compound	space group	method	result
YPt8Ag3	R3m	r²SCAN	cell volume (hexagonal axes) 629.6 Å³; number of atoms in the cell 36
Lu3GaC	Pm-3m	r²SCAN	cell volume 103.0 Å³; number of formula units Z 1
MgRhH	P4/mmm	r²SCAN	cell volume (Z = 1) 33.06 Å³
delta-titanium hydride	Fm-3m	GGA-PBE	cell volume 85.99 Å³; number of atoms in the cell 12